DFT results

Experimentally, Y2O3 (Ia-3) has a surface electron affinity of 1.84 eV. We ran HSE06 hybrid DFT on the (0001) surface plane of A-type Y₂O₃ (P3̄m1, No. 164) (outermost layer O, subsurface Y, from the bulk band edges) and found that its surface electron affinity is 1.39 eV.
We ran HSE06 hybrid DFT on the (001) surface of ScIrO4 (P21/c) (7.0 Å film) and found that its surface electron affinity is 5.88 eV.